DFT results

NaDyS₂ [R3̄m, #166]; HSE; cell volume (hexagonal axes, 12 atoms) 272.4 Å³
GaNbO₄ [I4̄, #82]; GGA-PBEsol; unit cell volume (12 atoms) 299.7 Å³